Calculated properties

* ZnAu2SnTe4 (I-42m): r2SCAN+rVV10 electronic density of states N(EF) with SO coupling 0.11 per eV per atom
* CaIn6Bi2 (C2/m): r2SCAN+rVV10 electronic density of states N(EF) with SO coupling 0.40 per eV per atom
* FeTaSe2 (P2_1/c): r2SCAN+rVV10 electronic density of states N(EF) with SO coupling 0.15 per eV per atom
* HfTi5N5 (C2/m): r2SCAN electronic density of states N(EF) with SO coupling 0.50 per eV per atom, cohesive energy including spin-orbit coupling 6.64 eV per atom
* LiBa3Re2O9 (P-3m1): r2SCAN electronic density of states N(EF) with SO coupling 0.21 per eV per atom
* Pd7GaTe2 (I4/mmm): r2SCAN electronic density of states N(EF) with SO coupling 0.46 per eV per atom
* Ba3SbP (Cmmm): r2SCAN+rVV10 electronic density of states N(EF) with SO coupling 0.006 per eV per atom
* SnBi (P4/nmm): r2SCAN+rVV10 electronic density of states N(EF) with SO coupling 0.40 per eV per atom